First-principles data

Within PBE, tetragonal BiNp (P4/mmm) is found to have a ΔEf of 0.08 eV/atom.
Within r2SCAN+rVV10, tetragonal AgGeF5 (I-4) is found to have a ΔEf of -2.23 eV/atom.
orthorhombic YCa2OF5 (Imm2) was studied in r2SCAN, where its ΔEf equals -4.19 eV/atom.
monoclinic HfW2Si6 (C2/m) was studied in LDA (remark: doubtful: it includes the strain energy of another functional's geometry), where its ΔEf equals -0.42 eV/atom.
Within r2SCAN, orthorhombic FeCeB4 (Cmmm) is found to have a ΔEf of -0.51 eV/atom.
rhombohedral Mn2BiYO6 (R3) was studied in r2SCAN+U, where its ΔEf equals -2.32 eV/atom.
Within r2SCAN, orthorhombic Al2Ba2GeSi (Pmm2) is found to have a ΔEf of -0.52 eV/atom.
orthorhombic CuTi2Si (Cmcm) was studied in r2SCAN, where its ΔEf equals -0.32 eV/atom.